DFT results

Formula & Space group & Functional & Result \\
\hline
Ge$_{2}$Sb$_{2}$S$_{7}$ & Fdd2, orthorhombic & r2SCAN & volume of the conventional unit cell (88 atoms) 3181 Å³; volume per atom 36.15 Å³ \\
Be2VN3 & Cc & r2SCAN & cell volume 208.6 Å³; number of atoms in the cell 24; volume per atom 8.690 Å³ \\